Computed values

r2SCAN+U gives V$_5$MgO$_{12}$ [P1] (T = 300 K) a force from third-order IFCs as % of that from second-order IFCs at classical thermal displacements of 17, a percent 4-phonon contribution to τ⁻¹ of heat-carrying phonons of 29 and a percentage of lattice thermal conductivity from wave-like tunnelling of 25.
r2SCAN meta-GGA predicts that TiCrN$_2$ [Cmcm] has a largest atom-resolved magnetic moment of 2.66 Bohr magnetons, a net magnetization of 0.00 T, a spin polarization ratio at the Fermi energy (absolute value) of 0.00 % and a lowest energy among non-FM spin configurations, referenced to FM of -295 meV per magnetic atom.
r2SCAN+rVV10 gives C8H14F3PS [P-1] a m$_e$* of 10.00 m₀.
PET-MAD-S 1.6 (machine-learned potential) predicts that Hg$_3$MgSeTe$_3$ [R3m] (lattice parameters set to MgCd$_3$SeTe$_3$ values) has a min. optical phonon freq. at Γ (imag. as negative) of 17.43 cm⁻¹.